## Ca3MnO4 in C2/m
HSE results
remark: without scattering by spins
a-axis lattice thermal conductivity at room temperature (BTE, HSE06): 4.08 W/(m K)
HSE06 phonon thermal conductivity in the b direction at room temperature from Boltzmann transport theory: 5.17 W/(m K)
phonon thermal conductivity along c at room temperature from Boltzmann transport calculations with the HSE06 hybrid functional: 3.74 W/(m K)
HSE06-BTE average κ_lat at room temperature with no isotope scattering: 4.36 W/(m K)
largest eigenvalue of the κl tensor at room temperature (HSE06 + BTE): 5.17 W/(m K)

## CuTaO3 in C2/m
HSE results
a-axis lattice thermal conductivity at room temperature (BTE, HSE06): 4.58 W/(m K)
HSE06 phonon thermal conductivity in the b direction at room temperature from Boltzmann transport theory: 3.60 W/(m K)
phonon thermal conductivity along c at room temperature from Boltzmann transport calculations with the HSE06 hybrid functional: 4.74 W/(m K)
phonon MFP at 50% of cumulative κL at room temperature from the HSE06 Boltzmann transport equation: 68.0 nm
HSE06-BTE average κ_lat at room temperature with no isotope scattering: 4.37 W/(m K)
relative contribution of four-phonon processes to the scattering of heat-carrying modes at room temperature, from the Boltzmann transport equation with HSE06: 11.0 %

## Al2BiP in I-42d
HSE results
a-axis lattice thermal conductivity at room temperature (BTE, HSE06): 24.18 W/(m K)
HSE06 phonon thermal conductivity in the b direction at room temperature from Boltzmann transport theory: 24.18 W/(m K)
phonon thermal conductivity along c at room temperature from Boltzmann transport calculations with the HSE06 hybrid functional: 20.44 W/(m K)
phonon MFP at 50% of cumulative κL at room temperature from the HSE06 Boltzmann transport equation: 755.4 nm
HSE06-BTE average κ_lat at room temperature with no isotope scattering: 22.93 W/(m K)
relative contribution of four-phonon processes to the scattering of heat-carrying modes at room temperature, from the Boltzmann transport equation with HSE06: 8.8 %